{"formula": "intermetallic LiAg2", "sg": "I4/mmm", "xc": "DFT-r2SCAN", "density [g/cc]": 7.51, "energy relative to the most stable decomposition products [meV per atom]": 34, "E_coh [eV per atom]": 2.54, "electronic density of states at the Fermi level N(E_F) [per eV per atom]": 0.28}